Within r2SCAN+rVV10, Sn-119 Moessbauer spectrometry of SnSb2Te3 in P-3m1 is found to have an isomer shift against CaSnO3 or SnO2 (Sn) of 2.92 mm/s, a quadrupole splitting (Sn) of -0.04 mm/s, a field gradient Vzz (Sn) of 0.47 ×10²¹ V/m² and a field gradient's asymmetry (Sn) of 0.00.
Within DFT (r2SCAN), Sr2RhPdGa4 in Amm2 is found to have a reflectance (450 nm) of 39 %, a reflectance (550 nm) of 51 %, a reflectance (633 nm) of 64 % and a reflectance (650 nm) of 65 %.
Within DFT (PBEsol), a neutral copper-on-titanium antisite in TiFeCuAl in F-43m (supercell of 32 atoms) is found to have a density of states within about 0.4 eV of the Fermi level of 0.745 states/eV per atom, a spin polarisation near the Fermi level of -2.64 %, a net spin moment of the cell of 1.021 μB and a largest spin moment on one atom of 0.428 μB.
Na2LiAlH6 in R-3 was studied in DFT (r2SCAN), where its volume equals 9.7 Å³/atom.
Within DFT (r2SCAN), SrCaPd2Ga2 in P-3m1 is found to have a colour CIELAB (L*) of 84, a colour CIELAB (a*) of -4, a colour CIELAB (b*) of 4 and a colour CIELAB (C*) of 6.
Carbon diffusing interstitially in ordered zinc blende SiGe (q=0) was studied in hybrid DFT (HSE06), where its migration barrier (in all three dimensions) equals 0.89 eV.
Pd8GaBi2 in C2/m was studied in DFT (r2SCAN), where its calculated band gap equals 0.00 eV.
half-Heusler ScAuSn in F-43m was studied in DFT (r2SCAN), where its bulk modulus equals 101 GPa.
Within DFT (r2SCAN), TiCoNi2 in P4/mmm is found to have a longitudinal speed of sound in a polycrystal of 6.591 km/s, a transverse speed of sound in a polycrystal of 3.709 km/s and an elastic Debye temperature of 546.0 K.
Within r2SCAN+U, MgTi4O8 in F-43m is found to have a mean Bader charge (Mg) of 1.77 e, a mean Bader charge (Ti) of 2.19 e and a mean Bader charge (O) of -1.32 e.
TiSi(010)/Si(110) interface with interstitial O (1.59×10¹⁴/cm²) was studied in DFT (r2SCAN) (remark: a nearly equal site gives another shift; an idealized interface; this method failed its lab check), where its electron barrier equals 0.35 eV and its hole barrier equals 0.43 eV.
Ca3Al in P-6m2 was studied in hybrid DFT (HSE06), where its lowest optical phonon at the zone centre (negative if imaginary) equals 53.31 cm⁻¹.
Within DFT (r2SCAN), RaCu2S2 in I4/mmm is found to have a volume of 20.0 Å³/atom.
Within LAK, wurtzite-derived BeSiN2 is found to have an isotropic shear modulus of 194 GPa, an isotropic Young's modulus of 455 GPa, an isotropic Poisson's ratio of 0.172, an elastic constant C11 of 531 GPa, an elastic constant C12 of 115 GPa and an elastic constant C13 of 71.1 GPa.
Sn-119 Moessbauer spectrometry of Pd12Sn3As in P4/mmm was studied in DFT (r2SCAN), where its mean isomer shift against CaSnO3 or SnO2 equals 1.69 mm/s.
Within HISS, CO2 in Pbcn (P = 4 GPa) is found to have a calculated band gap of 9.63 eV.
hexagonal MoTe2(0001) with a cubic ThN(111) overlayer was studied in r2SCAN+rVV10 (remark: this method failed a lab check: work of separation), where its work of separation equals 1.52 J/m².
Within DFT (r2SCAN), ScHfSi2 in Amm2 is found to have a colour CIELAB (L*) of 73, a colour CIELAB (a*) of 2, a colour CIELAB (b*) of -3 and a colour CIELAB (C*) of 4.
As measured, RuAsS (P21/c) has an optical gap of 1.2 eV (arsenopyrite type, 298 K, approximate, diffuse reflectance). arsenopyrite-type RuAsS was studied in hybrid DFT (HSE06), where its calculated least direct gap equals 1.94 eV and its calculated band gap with spin-orbit coupling equals 1.52 eV.
Within r2SCAN+rVV10, Sr2BiS4 in Pbam is found to have a quadrupole coupling size (Bi) of 244 MHz and a highest NQR line (Bi) of 40.7 MHz.
Within DFT (r2SCAN), X2-Sc2SiO5 is found to have a mean on site force constant (Sc) of 249 N/m, a mean on site force constant (Si) of 748 N/m and a mean on site force constant (O) of 282 N/m.
Au2LiSb in P4/mmm was studied in hybrid DFT (HSE06), where its calculated band gap equals 0.00 eV.
Hf2RePt in P4/mmm was studied in DFT-LDA, where its formation energy equals -0.74 eV/atom.
Within DFT (r2SCAN), Sr2PdCuAs2 in P-6m2 is found to have an elastic constant (C11) of 144 GPa, an elastic constant (C12) of 65.2 GPa, an elastic constant (C13) of 29.5 GPa, an elastic constant (C33) of 95.9 GPa and an elastic constant (C44) of 32.8 GPa.
Within r2SCAN+rVV10, Ga2PoSe4 in I4/m is found to have a formation energy of -0.55 eV/atom.
AmS2Cl2 in C2/m was studied in r2SCAN+rVV10, where its largest spin moment within a sphere equals 5.67 μB.
Within hybrid DFT (HSE06), Sc2OSe2 in C2/m is found to have a formation energy of -2.50 eV/atom.
P21/c Sr2B2O5(001) on P42/mnm MgF2(100) was studied in r2SCAN+rVV10 with HSE06 band edges, where its valence offset (film less substrate) equals 3.28 eV and its conduction offset (film less substrate) equals -0.186 eV.
Hf4Ge2Si4SbTe in Amm2 was studied in DFT (PBEsol), where its density equals 9.33 g/cm³, its energy above competing phases equals 18 meV/atom and its states at Fermi level equals 0.26 per eV per atom.
BaCaLa2Se4 in P2/m was studied in r2SCAN+rVV10, where its states at the Fermi level equals 0.44 per eV per atom.
FrGdZnS3 in Cmcm was studied in r2SCAN+rVV10, where its formation energy equals -1.74 eV/atom.
Within SevenNet-l3i5 (machine-learned potential), SrAg2Zn2 in I4/mmm (remark: doubtful: it relaxed to a cell whose proportions differ from the given one's by over 8%) is found to have a shear modulus (Hill average) of 12.72 GPa, a Young's modulus (Hill average) of 35.39 GPa, an elastic constant C11 of 63.48 GPa, an elastic constant C12 of 42.60 GPa, an elastic constant C13 of 53.30 GPa and an elastic constant C33 of 75.03 GPa.